Simulation summary

r2SCAN+U predicts that CoAlW2O8 [P-1] has a hole effective mass at 10° from the b axis of 5.1 m_0 and an effective mass of holes at 10° to the bc-plane normal of 12 m_0.

r2SCAN+U gives MnF3 [P21/c] a m*_h (30° off [101]) of 2.6 m_0, a hole eff. mass (b direction) of 4.4 m_0 and a m*_h (12° off [10−1]) of 12 m_0.

r2SCAN+rVV10 gives PbCl2-type barium bromide chloride a c-axis hole effective mass of 1.2 m_0, a hole eff. mass (b direction) of 2.1 m_0 and an effective hole mass parallel to a of 3.5 m_0.

r2SCAN+rVV10 gives C5H8N2 [#14] a hole eff. mass (b direction) of 3.5 m_0, an effective mass of holes at 18° to the bc-plane normal of 5.3 m_0 and a m_h* (18° from c) of 20 m_0.

r2SCAN+rVV10 predicts that Cs2ReCl5F [#107] has a hole eff. mass (ab plane) of 6.3 m_0 and a c-axis hole effective mass of 3.2 m_0.

r2SCAN gives alpha-gallium oxyhydroxide [#62] a hole eff. mass (b direction) of 4.3 m_0, an effective hole mass parallel to a of 4.4 m_0 and a c-axis hole effective mass of 4.6 m_0.

r2SCAN+rVV10 predicts that C10H10Br2O2 [#9] has an effective hole mass along a direction 24° from the a axis of 1.5 m_0 and a m*_h (9° off [101]) of 6.4 m_0.

r2SCAN+U+rVV10 predicts that the cesium copper nickel chloride Cs2CuNiCl6 [#139] has a hole eff. mass (ab plane) of 0.61 m_0.

r2SCAN+rVV10 gives Ba4GeP4 [#137] a hole eff. mass (ab plane) of 0.78 m_0 and a c-axis hole effective mass of 1.9 m_0.

r2SCAN predicts that Ho2CuGe4O12 [#2] has an effective mass of holes at 28° to the bc-plane normal of 2.4 m_0, a m*_h (15° off [10−1]) of 2.7 m_0 and a hole effective mass at 16° from the b axis of 24 m_0.

r2SCAN+rVV10 predicts that the rubidium scandium chromium selenide Rb3ScCr2Se6 [#12] has an effective hole mass along a direction 2° from the a axis of 0.93 m_0, a hole eff. mass (b direction) of 0.97 m_0 and a hole eff. mass (2° from ab-plane normal) of 5.6 m_0.

r2SCAN gives RbRhSeS [#160] a hole eff. mass (ab plane) of 1.0 m_0 and a c-axis hole effective mass of 2.2 m_0.

r2SCAN predicts that Li6AmO6 [R-3m] has a hole eff. mass (ab plane) of 22 m_0.

r2SCAN+U gives the calcium scandium molybdenum oxide Ca2ScMoO6 [#12] a hole eff. mass (b direction) of 3.7 m_0 and a m_h* (2° from c) of 7.0 m_0.

r2SCAN+U gives NaFe2O3 [P21/m] a hole eff. mass (b direction) of 3.9 m_0 and an effective hole mass parallel to a of 6.3 m_0.

r2SCAN+rVV10 gives C20H30F6FeP [#12] an effective hole mass along a direction 3° from the a axis of 30 m_0.

r2SCAN+rVV10 gives C6H4AgN5 [#2] a m*_h (17° off [01−1]) of 2.9 m_0, an effective hole mass parallel to a of 4.7 m_0 and a m*_h (23° off [1−1−1]) of 20 m_0.

r2SCAN+U gives LiFeV(P2O7)2 [#1] an effective mass of holes at 11° to the bc-plane normal of 12 m_0 and a hole effective mass at 11° from the b axis of 29 m_0.

r2SCAN gives the bismuth tungsten oxide Bi6WO12 [#148] a hole eff. mass (ab plane) of 0.90 m_0 and a c-axis hole effective mass of 3.5 m_0.

r2SCAN gives Gd3YAl4O12 [Pm] a hole eff. mass (16° from ab-plane normal) of 2.5 m_0, a hole eff. mass (b direction) of 3.5 m_0 and an effective hole mass along a direction 16° from the a axis of 4.3 m_0.

r2SCAN gives the iridium bismuth phosphide IrBiP [#14] a m*_h (3° off [10−1]) of 0.22 m_0, a hole eff. mass (b direction) of 0.46 m_0 and a m*_h (3° off [101]) of 1.1 m_0.

r2SCAN+rVV10 gives C6H4S4 [#14] an effective hole mass along a direction 8° from the a axis of 1.7 m_0, a hole eff. mass (b direction) of 2.1 m_0 and a hole eff. mass (8° from ab-plane normal) of 5.2 m_0.

r2SCAN gives the silver bismuth titanium sulfide Ag3Bi3TiS8 [#166] a hole eff. mass (ab plane) of 0.20 m_0 and a c-axis hole effective mass of 0.55 m_0.

r2SCAN gives lithium metaborate (LiBO2) [#122] a hole eff. mass (ab plane) of 2.0 m_0 and a c-axis hole effective mass of 1.6 m_0.